Computed values

Compound; Space group; Functional; Result
Ir10NiAg; I4/mmm; PET-OMat-S (machine-learned potential); "unit cell volume 347.8 Å³; number of atoms in the cell 24"
ordered Ga0.5Al0.5As; Cm; GGA-PBEsol; "unit cell volume 367.9 Å³; number of atoms in the cell 16"
Y2GeHfO7; Cm; MACE-MPA-0 (machine-learned potential); unit cell volume (Z = 2) 341.9 Å³
La12PdAuIn4; P-62m; GGA-PBEsol; "unit cell volume 541.0 Å³; number of atoms in the cell 18"
CdGa4Sb4S; R3m; r2SCAN+rVV10; "unit cell volume (hexagonal axes) 834.3 Å³; number of atoms in the cell 30"
NaBa2PbH; P4/mmm; r²SCAN; unit cell volume (Z = 1) 156.0 Å³
Pt6In; R-3; r²SCAN; "unit cell volume (hexagonal axes) 337.4 Å³; number of formula units Z 3"
cubic perovskite CaSnO3; Pm-3m; GGA-PBE; "unit cell volume (Z = 1) 67.24 Å³; volume per atom 13.45 Å³"
Ti2Ni3; Cmcm; GGA-PBEsol; unit cell volume (Z = 4) 248.4 Å³
Ta3FeRu2; P4/mmm; r²SCAN; "unit cell volume 91.98 Å³; number of formula units Z 1"
TiTaFe2; Fm-3m; r²SCAN; "unit cell volume 219.8 Å³; number of atoms in the cell 16"
SrTeF6; C2/m; GGA-PBEsol; "unit cell volume 357.9 Å³; number of formula units Z 2"
GaAl3P3As; P3m1; HSE; "unit cell volume 168.0 Å³; number of formula units Z 1"
TiTaRu2; P4/mmm; MS2; unit cell volume (Z = 1) 59.30 Å³
AgNiO2; C2/m; GGA-PBEsol; "unit cell volume 179.9 Å³; number of formula units Z 4; volume per atom 11.24 Å³"
ScNi2Si2; I4/mmm; vdW-DF2; "unit cell volume 147.7 Å³; number of atoms in the cell 10"
Os8In2P; P4/mmm; r²SCAN; unit cell volume (Z = 1) 168.3 Å³
GeBi2Se2Te2; I-4m2; r²SCAN; "unit cell volume 436.5 Å³; number of formula units Z 2"
Zr3Co4Ge2Si2; Immm; GGA-PBEsol; "unit cell volume (22 atoms) 309.7 Å³; volume per atom 14.08 Å³"
Zn3CoS4; P-43m; r2SCAN+rVV10; unit cell volume (Z = 1) 152.7 Å³
Ta2P3; P-6m2; optPBE-vdW; unit cell volume (5 atoms) 86.54 Å³
CaY3Rh8; R3m; r²SCAN; "unit cell volume (hexagonal axes) 632.2 Å³; number of formula units Z 3; volume per atom 17.56 Å³"
MgScCuZn; F-43m; GGA-PBEsol; unit cell volume (16 atoms) 261.4 Å³
CeYCo4Si4; C2/m; PET-OMat-S (machine-learned potential); "unit cell volume 298.0 Å³; number of atoms in the cell 20"